1. Cu2RuZn8 (C2/m): r²SCAN volume of the conventional unit cell (Z = 2) 291.5 Å³
2. CaCu2O2 (I41/amd): PBE unit cell volume 272.9 Å³, number of formula units Z 4
3. As3Li4PSr4 (Pm): HSE06 unit cell volume 272.7 Å³, number of formula units Z 1
4. Co3Ge (P-6m2): PBEsol unit-cell volume (Z = 1) 45.80 Å³, volume per atom 11.45 Å³
5. W3VSe4Te4 (Pmm2): r2SCAN+rVV10 unit cell volume (12 atoms) 278.3 Å³
6. AsInO4 (Cmcm): r²SCAN cell volume 314.4 Å³, number of atoms in the cell 24, volume per atom 13.10 Å³
7. Fe2Pt2Rh3 (C2/m): HSE06 (remark: not the ground state) unit cell volume (14 atoms) 198.1 Å³
8. Ba2H6Sr (P-62m): r²SCAN cell volume V 152.1 Å³, number of formula units Z 1
9. rhombohedral AlLaO3 (R-3c): AM05 unit-cell volume (hexagonal axes, Z = 6) 324.9 Å³
10. CoIr4Mo3 (Cmm2): MACE-MPA-0 (machine-learned potential) cell volume 231.8 Å³, number of formula units Z 2, volume per atom 14.49 Å³
11. AsGa (P42/mnm): PBEsol unit cell volume 194.6 Å³, number of formula units Z 4, volume per atom 24.33 Å³
12. GdPt6Zr (P63/mmc): PBE+U conventional cell volume 276.0 Å³, number of atoms in the cell 16, volume per atom 17.25 Å³
13. bixbyite In2O3 (Ia-3): B3LYP conventional cell volume 1074 Å³, number of formula units Z 16, volume per atom 13.43 Å³
14. antifluorite K2O: PET-OMat (a learned potential that was trained on PBE), at its own relaxed structure and not DFT's cell volume V (12 atoms) 272.9 Å³
15. Ca6N6OW2 (R-3): r²SCAN volume of the unit cell (hexagonal axes) 737.3 Å³, number of atoms in the cell 45
16. RhPt3 (Pmmm): PET-MAD-S 1.6 (machine-learned potential) unit cell volume 59.92 Å³, number of atoms in the cell 4, volume per atom 14.98 Å³
17. Al3As2Sb (Imm2): PET-OMat-S (machine-learned potential) volume of the unit cell 307.4 Å³, number of formula units Z 2, volume per atom 25.61 Å³
18. Ba3SeSi4 (Pnma): r²SCAN unit cell volume 1012 Å³, number of formula units Z 4
19. Pb3Se5Sn2 (I4/mmm): MACE-MPA-0 (machine-learned potential) cell volume 584.2 Å³, number of atoms in the cell 20
20. GeNbSi5W2 (I4mm): PET-MAD-S 1.6 (machine-learned potential) unit cell volume (Z = 2) 251.2 Å³
21. Al8F3MgNO13 (P-1): r2SCAN+rVV10 cell volume 472.2 Å³, number of atoms in the cell 52
22. body-centered cubic Ru: LDA cell volume (2 atoms) 27.05 Å³, volume per atom 13.52 Å³
23. Al2Hf3Zr (Fmm2): r²SCAN volume of the conventional unit cell (24 atoms) 490.3 Å³
24. Al2NbRh (P4/mmm): LDA volume of the conventional unit cell (4 atoms) 57.80 Å³